## CaAl2Si2-type Mg₂BaAs₂ (space group P3̄m1)
r2SCAN+rVV10 results
elastic tensor component C11: 97.0 GPa
elastic tensor component C12: 27.3 GPa
elastic tensor component C13: 27.3 GPa
elastic tensor component C33: 99.3 GPa
elastic tensor component C44: 42.9 GPa
elastic tensor component C14: 7.7 GPa

## Pd₂TmSi₂ (space group I4/mmm)
DFT-r2SCAN results
remark: without LO-TO splitting
highest Γ-point phonon frequency: 467 cm^-1

## (100)-oriented gamma-Zn₈Au₅ surface (space group I4̄3m), half a plane of Au termination above 2 Zn
DFT-r2SCAN results
azimuthally averaged tensile surface stress: 1.3 N/m

## ScPd2Si (space group Pnma)
DFT-r2SCAN results
Pd NQCC (absolute value): 69.3 MHz
max. NQR freq. (Pd): 18.9 MHz
Si-site Vzz: 1.61 ×10²¹ V/m²
Si quadrupolar asymmetry parameter ηQ: 0.40

## MnCrCaP₂ (space group I4̄m2)
DFT-PBEsol results
remark: without LO-TO splitting
highest Γ-point phonon frequency: 414 cm^-1

## CoMgLa₂ (space group C2/m)
DFT-r2SCAN results
mass density: 5.38 g/cm^3

## B3 BeTe(110) on top of tetragonal AlGaAs₂(112) [zincblende (110)], lattice match 2
DFT-HSE06 results
remark: not checked against measurements
VBO (BeTe relative to AlGaAs₂): 0.04 eV
CBO (BeTe relative to AlGaAs₂): 0.65 eV

## FeNiBaF₇ (space group Cc)
r2SCAN+U and HSE06 results
remark: signs depend on the cell's orientation
e31: 0.12 C m⁻²
e32: -0.15 C m⁻²
e33: -0.17 C m⁻²
e35: -0.01 C m⁻²

## KAsO2 (space group Pbcm)
DFT-HSE06 results
calculated smallest valence-to-conduction band separation at the same k-point: 5.21 eV
calculated SOC-corrected band gap: 5.13 eV

## Ta₂HfTe₆ (space group C2/m), sheet, layer number N = 1
rVV10 results
formation energy: -0.3 eV/atom

## a-Al₀.₄₉Si₀.₂₈Hf₀.₂₃O₁.₇₅₅
r2SCAN+rVV10 results
remark: a learned potential made the glass; this method failed its lab check; its conductivities tend to be low
kAF (T = 600 K): 1.07 W m⁻¹ K⁻¹

## willemite-II silicon nitride (space group I4̄3d), neutral N vacancy, 28-site supercell, μ_N at the N-rich limit
DFT-r2SCAN results
remark: doubtful
E_f: 6.0 eV

## (213̄4)-oriented GaSc₃O₆ surface (space group R3̄), Sc₂O₃ termination above Sc₂Ga₂O₆, from the bulk band edges
DFT-HSE06 results
surface electron affinity: 0.8 eV

## PtNiO₂ (space group R3̄m)
r2SCAN+U results
average atomic basin volume of nickel from Bader analysis: 7.5 Å^3
average atomic basin volume of platinum from Bader analysis: 16.6 Å^3
average atomic basin volume of oxygen from Bader analysis: 9.6 Å^3

## Pd7Se2 (space group P21/c)
DFT-r2SCAN results
average phonon frequency of the Pd atoms: 113 cm^-1
average phonon frequency of the Se atoms: 157 cm^-1

## diamond cubic silicon, interstitial Na next to substitutional C
DFT-HSE06 results
Eb ((C_{Si}-Naᵢ)¹⁺ from C_{Si}⁰ + Naᵢ¹⁺, > 0 is attractive): -0.41 eV

## InTeCl (space group P21/c)
r2SCAN+rVV10 results
K/G: 1.66
longitudinal sound velocity: 2.57 km s⁻¹
transverse acoustic velocity: 1.48 km s⁻¹
Debye velocity: 1.65 km s⁻¹
Debye temperature: 156 K
κL,min: 0.31 W m⁻¹ K⁻¹

## RuRe₃Mo₄Zr₄ (space group P3m1)
DFT-r2SCAN results
formation energy: -0.3 eV/atom

## tetradymite-type Hf₂PTe₂
DFT-r2SCAN results
resistivity temperature coefficient α at 300 K: 0.36 % per K
ρ(77 K): 8.0 uOhm cm
resistivity of a 8 nm nanowire along the most favorable of the three axes at 300 K: 44 uOhm cm
electronic mean free path λ at T = 300 K weighted by contribution to the current: 5.7 nm
Drude relaxation time at 300 K: 8.2 fs
electronic contribution to the thermal conductivity at 300 K (Wiedemann–Franz law): 17 W m⁻¹ K⁻¹

## TiZn₂ in contact with Ge(001)
r2SCAN with HSE06 band edges results
remark: this method failed its lab check
Schottky barrier Φn: 0.49 eV
Schottky barrier Φp: 0.17 eV

## SnCu₈Mg₃ (space group R3m)
DFT-r2SCAN results
Cu-3d N(EF) per eV per Cu atom: 0.11
Sn-5s N(EF) per eV per Sn atom: 0.043
Sn-5p N(EF) per eV per Sn atom: 0.72

## LaGeS₃ (space group P2₁/c)
r2SCAN shifted to the HSE06 gap results
static refractive index n(0): 2.49
optical permittivity ε_opt: 6.21
n(589 nm): 2.64
static electronic birefringence: 0.011
optical anisotropy Δn (589 nm): 0.027
Abbe value: 13

## Ga₆CrTi₁₁ (space group P6̄2m), double counting: fixed, bands: pbesol, kelvin: 300
PBEsol+DMFT at 300 K with a fixed double counting, paramagnetic results
charge gap of the paramagnetic DMFT solution: 0.0 eV
mass enhancement m*/m from DFT+DMFT: 1.38
Sommerfeld constant per formula unit calculated within DMFT: 75.2 mJ/(mol K²)
largest long-time local moment (z component, paramagnetic DMFT): 0.87 μ_B
maximum instantaneous local moment along a single axis (DMFT): 2.60 μ_B

## La₆CaSe₈ (space group Fm3̄m)
r2SCAN+rVV10 results
remark: metallic, and in good metals electrons carry most of the heat
K/G: 1.93
longitudinal sound velocity: 4.42 km s⁻¹
transverse acoustic velocity: 2.45 km s⁻¹
Debye velocity: 2.72 km s⁻¹
Debye temperature: 262 K
κL,min: 0.54 W m⁻¹ K⁻¹

## CdGe₂O₂Br₂ (space group C2/m)
rVV10 results
formation energy: -1.2 eV/atom

## Ga2SbAs (space group Pmn21)
r2SCAN+rVV10 results
V/N: 25 Å^3/atom

## (101̄)-oriented TaMg₂N₃ surface (space group C2/m), TaMg2N3 termination above TaMg2N3
DFT-r2SCAN results
surface energy: 1.3 J/m²

## NbRh6In5 (space group Cmmm)
DFT-r2SCAN results
absorption cross section per unit volume of a small sphere in water from 400 to 700 nm: 13 μm²/μm³
absorption cross section per unit volume of a small sphere in water from 700 to 1350 nm: 4.3 μm²/μm³

## Cu₂Ag₂Cl₇ (space group P1̄)
r2SCAN+U+rVV10 results
average atomic basin volume of silver from Bader analysis: 18.8 Å^3
average atomic basin volume of copper from Bader analysis: 11.9 Å^3
average atomic basin volume of chlorine from Bader analysis: 27.8 Å^3

## NiSr₃N₂O (space group P4/mmm)
DFT-HSE06 results
magnetic moment per atom: 0.0 μ_B/atom

## Heusler SnNbCo₂
r2SCAN with spin–orbit coupling results
local orbital moment on Co for spin quantisation along the a axis: 0.046 μ_B
local orbital moment on Nb for spin quantisation along the a axis: -0.011 μ_B

## (O2)Bi2F7 (space group C2/m)
r2SCAN+rVV10 results
average QTAIM charge of Bi: 2.39 e
average QTAIM charge of O: 0.09 e
average QTAIM charge of F: -0.71 e